Simulation summary

Compound; Symmetry; Method; Result
C7H13Cl2N3O2; P2_1; r2SCAN+rVV10; calculated least direct gap 4.66 eV
MoInK2F6; Pmmn; r2SCAN+U; calculated least direct gap 3.56 eV
FeNaO2; R32; DFT-HSE06; calculated least direct gap 4.10 eV
CaCr4P4O16; P1; DFT-HSE06; calculated least direct gap 2.19 eV
Mn3Cu2S4; Cc; DFT-HSE06; calculated least direct gap 2.29 eV
WMg2O5; Cmcm; DFT-HSE06; "calculated least direct gap 4.28 eV; calculated band gap with spin-orbit coupling 3.88 eV; calculated least direct gap with spin-orbit coupling 4.25 eV"
Eu4BiI5; C2/m; DFT-HSE06; calculated least direct gap 1.54 eV
MgSn(BO3)2; R-3; r2SCANh; "calculated least direct gap 5.84 eV; calculated band gap with spin-orbit coupling 5.75 eV; density 4.55 g/cm³; energy above competing phases -21 meV/atom"
V5TaBiGdO18; P1; DFT-HSE06; calculated least direct gap 3.98 eV
VGaZnO4; C2/m; r2SCAN+U; calculated least direct gap 1.35 eV
InBrF2; Cmcm; DFT-HSE06; calculated least direct gap 2.58 eV
K2ZnHfO4; I-4; DFT-r2SCAN; "calculated least direct gap 4.14 eV; calculated band gap with spin-orbit coupling 3.55 eV"
GdCd4O10B3; Cm; DFT-HSE06; calculated least direct gap 3.78 eV
Ag2P2O5F2; C2/c; DFT-HSE06; "calculated least direct gap 3.94 eV; calculated band gap with spin-orbit coupling 3.90 eV"
AlScTeO6; P312; DFT-HSE06; "calculated least direct gap 5.30 eV; calculated band gap with spin-orbit coupling 5.18 eV"
NpLi2Te3; C2/m; DFT-HSE06; calculated least direct gap 1.49 eV
ZrSe2O6; P2_1/c; DFT-HSE06; "calculated least direct gap 5.33 eV; calculated band gap with spin-orbit coupling 5.31 eV"
C2H5NaO6P2Zn; P21/c; r2SCAN+rVV10; calculated least direct gap 5.50 eV
Bi3Al4As; I-42m; DFT-HSE06; calculated least direct gap 0.76 eV
perovskite TcCaO3; -; DFT-HSE06; "calculated least direct gap 2.64 eV; density 5.36 g/cm³; energy above competing phases -49 meV/atom"
Cd6NiO8; Fm-3m; r2SCAN+U; calculated least direct gap 0.80 eV
C30H34O8; P-1; r2SCAN+rVV10; calculated least direct gap 1.76 eV
PbP6N12H4; Fmm2; DFT-HSE06; "calculated least direct gap 5.08 eV; calculated band gap with spin-orbit coupling 4.21 eV; calculated least direct gap with spin-orbit coupling 4.35 eV"
BiKPo2; R-3m; DFT-HSE06; "calculated least direct gap 1.02 eV; calculated band gap with spin-orbit coupling 0.00 eV"
Sr3GeO5; P4/ncc; DFT-HSE06; "calculated least direct gap 4.58 eV; density 4.80 g/cm³; energy above competing phases 3 meV/atom"
V4O3F5; Cm; DFT-HSE06; calculated least direct gap 1.10 eV
BaB2Se4; Cc; r2SCAN+rVV10; calculated least direct gap 2.50 eV
PaTlOBr4; C2/m; DFT-HSE06; "calculated least direct gap 3.49 eV; calculated band gap with spin-orbit coupling 3.05 eV; calculated least direct gap with spin-orbit coupling 3.28 eV"
C10H8N2O8Se2V2; P-1; r2SCAN+rVV10; calculated least direct gap 1.35 eV
Na2LiBiBr6; R3; DFT-HSE06; "calculated least direct gap 4.34 eV; calculated band gap with spin-orbit coupling 3.28 eV; calculated least direct gap with spin-orbit coupling 3.35 eV"
HfRb2IBr5; I4mm; DFT-HSE06; "calculated least direct gap 3.70 eV; calculated band gap with spin-orbit coupling 3.39 eV; calculated least direct gap with spin-orbit coupling 3.39 eV"
Zn2I5Cl; C2; r2SCANh; "calculated least direct gap 2.95 eV; calculated band gap with spin-orbit coupling 2.66 eV; density 4.11 g/cm³; energy above competing phases 11 meV/atom"